At the DFT (PBE) level, cubic Na₄MoWO₈ (F4̄3m) shows a unit-cell volume of 785.5 Å³ and a number of atoms in the cell of 56.
At the r2SCAN meta-GGA level, FeSiB (Pnnm) shows a cell volume V of 130.2 Å³ and a number of formula units Z of 4.